{"formula": "barium aluminum tantalate (Ba2AlTaO6)", "sg": "Fm-3m, no. 225", "xc": "DFT-r2SCAN", "frequency of the lowest Γ-point optical mode (negative values denote imaginary frequencies) [cm-1]": 140.6, "lattice thermal conductivity at 300 K, averaged over x, y and z [W m-1 K-1]": 8.679, "directionally averaged lattice thermal conductivity at 300 K without isotope scattering [W m-1 K-1]": 8.717}
{"formula": "LuTi2Ga4", "sg": "I4/mmm, no. 139", "xc": "DFT-r2SCAN", "frequency of the lowest Γ-point optical mode (negative values denote imaginary frequencies) [cm-1]": 79.86}